NiCu<sub>3</sub> in No. 221 by r2SCAN => magnetic moment 0.00 μB per formula unit
TmTa<sub>3</sub>S<sub>6</sub> in No. 155 by r2SCAN (remark: 4f moments left out) => magnetic moment 0.00 μB per formula unit
CoNi<sub>2</sub> in No. 12 by PBEsol => magnetic moment 2.88 μB per formula unit
PbSiO<sub>3</sub> in No. 62 by r2SCAN => magnetic moment 0.00 μB per formula unit